DFT results

Q: What does r2SCAN give for NaCa3Mn6O16 [Cm] (remark: the magnetic order is undecided)?
A: The largest local moment is 2.51 μB, the μ_0M_s is 0.43 T, the absolute DOS spin polarization at E$_{F}$ is 100 % and the energy of the lowest non-ferromagnetic order relative to the ferromagnetic state is -3 meV per magnetic atom.

Task: estimate the r2SCAN result for CsCuScS3 [Cmcm].
Answer: largest magnetic moment from the spin density integrated over an atomic sphere 0.28 μB

Q: What does derived from HSE06, and from the study of self-trapping (r²SCAN, with the carrier's self-interaction removed), with any spin-orbit correction give for TaKO$_{3}$ [#221]?
A: The calculated energy gap, corrected for any spin-orbit coupling, minus the depth of the self-trapped hole (STH) state measured from the VBM is 2.18 eV.

Task: estimate the r²SCAN with HSE06 band edges result for interstitial Zn in MgZn3Se4 [P-43m] (in the growth that favours it most) (remark: further charges may be stable).
Answer: E$_{form}$ at the VBM (q = +1) 0.93 eV, E$_{form}$ at the VBM (q = 0) 2.91 eV and E$_{form}$ at the VBM (q = -1) 6.21 eV

Task: estimate the DD-RSH-CAM result for La2O2Te [I4/mmm] (+2.25% uniaxial strain along [110]).
Answer: calculated direct gap E$_{g}$,dir 3.176 eV

Task: estimate the PBEsol result for CuFe$_{2}$Cr [#139] (remark: doubtful).
Answer: N(E) within ~0.2 eV of E$_{F}$ 0.733 states/eV per atom, average Fermi velocity 2.920 10⁵ m/s, spin polarization P close to the Fermi level -31.47 %, modulus of rigidity (Hill average) 104.7 GPa, modulus of elasticity (Hill average) 265.7 GPa and elastic stiffness coefficient c$_{11}$ 274.1 GPa

Task: estimate the r2SCAN result for Fe6Si [R-3m].
Answer: density of states at the Fermi energy 0.64 per eV per atom

Task: estimate the r²SCAN+rVV10 result for amorphous Ge$_{7}$Sb$_{54}$Se$_{14}$Te$_{25}$ (remark: a learned potential made the glass; this method failed its lab check; its conductivities tend to be low).
Answer: κ$_{AF}$(300 K) 0.161 W/mK and thermal diffusivity a (T = 300 K) 0.130 mm²/s